Simulation summary

We ran r2SCAN on YInSn (space group #63) and found that its real part of the relative permittivity at 633 nm is -5.5 and its imaginary dielectric function ε_2(633 nm) is 20.
We ran r2SCAN on MnNi5Ge (space group #123) and found that its real part of the relative permittivity at 633 nm is -2.6 and its imaginary dielectric function ε_2(633 nm) is 29.